Calculations on Ba₂SnAs₂ (P4/mbm, tetragonal) with r2SCAN+rVV10 yield a hyperbolic bandwidth of 0.00 eV and a ⟨ε2^inter⟩ (800–2500 nm) of 15.
Calculations on Zr₂Nb (P4/nmm, tetragonal) with DFT-r2SCAN yield a hyperbolic bandwidth of 0.00 eV and a ⟨ε2^inter⟩ (800–2500 nm) of 47.
With DFT-r2SCAN, we obtain for Y3Ni3Ga8 (C2/m) a hyperbolic bandwidth of 0.00 eV and a ⟨ε2^inter⟩ (800–2500 nm) of 41.
Calculations on La₃PTe₂ (C2/m, monoclinic) with r2SCAN+rVV10 yield a hyperbolic bandwidth of 0.00 eV and a ⟨ε2^inter⟩ (800–2500 nm) of 10.
With DFT-r2SCAN, we obtain for Y₂AuGa₇ (P4mm, tetragonal) a hyperbolic bandwidth of 0.00 eV and a ⟨ε2^inter⟩ (800–2500 nm) of 62.
With DFT-r2SCAN, we obtain for Zr3AgC (Cmcm) a hyperbolic bandwidth of 0.00 eV and a ⟨ε2^inter⟩ (800–2500 nm) of 33.
With DFT-r2SCAN, we obtain for CaPt₃Sn₂ (P6/mmm, hexagonal) a hyperbolic bandwidth of 0.00 eV and a ⟨ε2^inter⟩ (800–2500 nm) of 24.
Calculations on BaRhAl₉ (P6₃/mmc, hexagonal) with DFT-r2SCAN yield a hyperbolic bandwidth of 0.00 eV and a ⟨ε2^inter⟩ (800–2500 nm) of 49.
Calculations on BaSrCa₂Au (P4/mmm, tetragonal) with DFT-r2SCAN yield a hyperbolic bandwidth of 0.00 eV and a ⟨ε2^inter⟩ (800–2500 nm) of 23.
With DFT-r2SCAN, we obtain for Y₂Cu₂Al (Immm, orthorhombic) a hyperbolic bandwidth of 0.00 eV and a ⟨ε2^inter⟩ (800–2500 nm) of 41.
With DFT-r2SCAN, we obtain for Zr₂CoZn₃ (R3̄m, rhombohedral) a hyperbolic bandwidth of 0.00 eV and a ⟨ε2^inter⟩ (800–2500 nm) of 40.
Calculations on LaMgAl₄ (P6/mmm, hexagonal) with DFT-r2SCAN yield a hyperbolic bandwidth of 0.00 eV and a ⟨ε2^inter⟩ (800–2500 nm) of 55.
Calculations on La₂MgPd₄Ge₃ (P4̄m2, tetragonal) with DFT-r2SCAN yield a hyperbolic bandwidth of 0.00 eV and a ⟨ε2^inter⟩ (800–2500 nm) of 36.
With DFT-r2SCAN, we obtain for La₄RuRh (C2/c, monoclinic) a hyperbolic bandwidth of 0.00 eV and a ⟨ε2^inter⟩ (800–2500 nm) of 34.
With DFT-r2SCAN, we obtain for HfV₅Mo₆ (Immm, orthorhombic) a hyperbolic bandwidth of 0.00 eV and a ⟨ε2^inter⟩ (800–2500 nm) of 40.
With DFT-r2SCAN, we obtain for Ca₃Rh₂Zn (R3̄c, rhombohedral) a hyperbolic bandwidth of 0.00 eV and a ⟨ε2^inter⟩ (800–2500 nm) of 12.
Calculations on CaCuZn₃ (Cmcm, orthorhombic) with DFT-r2SCAN yield a hyperbolic bandwidth of 0.00 eV and a ⟨ε2^inter⟩ (800–2500 nm) of 45.
Calculations on NbW4 (C2/m) with DFT-r2SCAN yield a hyperbolic bandwidth of 0.00 eV and a ⟨ε2^inter⟩ (800–2500 nm) of 30.
Calculations on ScAgIn2 (P4/mmm) with DFT-r2SCAN yield a hyperbolic bandwidth of 0.00 eV and a ⟨ε2^inter⟩ (800–2500 nm) of 26.
With DFT-r2SCAN, we obtain for Mg₅Rh₄Au (P4/mmm, tetragonal) a hyperbolic bandwidth of 0.00 eV and a ⟨ε2^inter⟩ (800–2500 nm) of 30.
With DFT-r2SCAN, we obtain for MgGaAlGe (Pm) a hyperbolic bandwidth of 0.16 eV and a ⟨ε2^inter⟩ (800–2500 nm) of 44.
Calculations on Ca₂AgGa (Amm2, orthorhombic) with DFT-r2SCAN yield a hyperbolic bandwidth of 0.00 eV and a ⟨ε2^inter⟩ (800–2500 nm) of 26.
Calculations on BaNi₂Al₂ (P4/nmm, tetragonal) with DFT-r2SCAN yield a hyperbolic bandwidth of 0.00 eV and a ⟨ε2^inter⟩ (800–2500 nm) of 33.
With DFT-r2SCAN, we obtain for Rh₃Zn₄ (R3̄, rhombohedral) a hyperbolic bandwidth of 0.00 eV and a ⟨ε2^inter⟩ (800–2500 nm) of 24.
With DFT-r2SCAN, we obtain for La₃Ag₂Au (Cmmm, orthorhombic) a hyperbolic bandwidth of 0.00 eV and a ⟨ε2^inter⟩ (800–2500 nm) of 26.
With DFT-r2SCAN, we obtain for CaIr2Al2 (P4/mbm) a hyperbolic bandwidth of 0.00 eV and a ⟨ε2^inter⟩ (800–2500 nm) of 26.
Calculations on La4MgZn (P4/mmm) with DFT-r2SCAN yield a hyperbolic bandwidth of 0.00 eV and a ⟨ε2^inter⟩ (800–2500 nm) of 41.
With DFT-r2SCAN, we obtain for Cu₂AlS₃ (Cc, monoclinic) a hyperbolic bandwidth of 0.00 eV and a ⟨ε2^inter⟩ (800–2500 nm) of 5.8.
With DFT-r2SCAN, we obtain for La₈MgZn₂ (C2/m, monoclinic) a hyperbolic bandwidth of 0.00 eV and a ⟨ε2^inter⟩ (800–2500 nm) of 55.
With DFT-r2SCAN, we obtain for Ga₂Al (P4/mmm, tetragonal) a hyperbolic bandwidth of 0.00 eV and a ⟨ε2^inter⟩ (800–2500 nm) of 45.
Calculations on Ba₄Pd₂O (I4/mmm, tetragonal) with DFT-r2SCAN yield a hyperbolic bandwidth of 0.03 eV and a ⟨ε2^inter⟩ (800–2500 nm) of 14.
With DFT-r2SCAN, we obtain for Sr₂MgNi₃Ge₄ (P4̄m2, tetragonal) a hyperbolic bandwidth of 0.00 eV and a ⟨ε2^inter⟩ (800–2500 nm) of 30.